Computed values

formula & symmetry & functional & unit cell volume [Å³] & number of atoms in the cell & volume per atom [Å³] \\
\hline
LaLuSe3 & Cmcm & HSE06 hybrid DFT & 535.4 & 20 & 26.77 \\